DFT results

When rhombohedral Sr2ZnAsPO8 (space group R3m) is calculated with MACE-MPA-0 (machine-learned potential), the lowest zone-centre optic mode frequency (negative when imaginary) is -76.09 cm-1.

We ran HSE06 on trigonal BiTiTeO6 (space group P-31c) and found that its calculated direct gap Eg^dir is 0.97 eV.

We ran r2SCAN on rhombohedral Sc3Fe7Ga2 (space group R-3m) and found that its Drude plasma energy ħΩ_p is 3.38 eV, its root mean square (RMS) electron velocity on the Fermi surface is 3.40 ×10⁵ m/s, its figure of merit ρ0λ is 17.3 ×10⁻¹⁶ Ω m², its lowest Drude plasma frequency is 2.77 eV, its max. plasma freq. is 4.36 eV and its resistivity scaling figure of merit ρλ for the best axis is 13.0 ×10⁻¹⁶ Ω m².

We ran r2SCAN on orthorhombic TaW2MoAs4 (space group Pmm2) (fixed TaW2MoP4 cell) and found that its mean nearest-neighbour (NN) spacing is 2.467 Å and its mean As-site bond distance (CN = 6) is 2.474 Å.

We ran r2SCAN+rVV10 with HSE06 band edges on a Se-site vacancy in tetragonal Ga2SbSe4 (space group P4/nnc) and found that its unpaired-spin count for q = +2 is 0.00, its unpaired-spin count for q = 0 is 0.00, its unpaired-spin count for q = -2 is 0.00 and its unpaired-spin count for q = -3 is 1.

When monoclinic La(CN2)Cl (space group P2_1/m) is calculated with r2SCAN, the bulk/shear modulus ratio is 2.14, the longitudinal sound velocity is 5.50 km/s, the transverse sound velocity is 2.95 km/s, the mean sound velocity vm is 3.29 km/s, the Debye temperature is 388 K and the κph,min is 1.0 W/(m·K).

When quadruple perovskite PrCu3Ru4O12 is calculated with r2SCAN, the shear modulus is 91.9 GPa, the Young's modulus of elasticity is 244 GPa, the Poisson's ratio is 0.33, the density is 7.41 g/cm3, the bulk modulus is 236 GPa and the universal anisotropy index (5G_V/GR + KV/KR − 6) is 0.30.

We ran HISS on neutral antisite vanadium on the Si sublattice (next to 2 Hf, 2 Si and 4 Ti) in triclinic HfTi2VSi8 (space group P1) (36 atoms per supercell) and found that its density of states N(E) averaged over approximately EF ± 0.4 eV is 0.231 states/eV per atom.